First-principles data

r2SCAN+U+rVV10 predicts that pyrochlore Ho2V2O7 has a bulk modulus of 222 GPa.

r2SCAN meta-GGA gives Sr2SiO4 (No. 33) a bulk modulus of 88 GPa.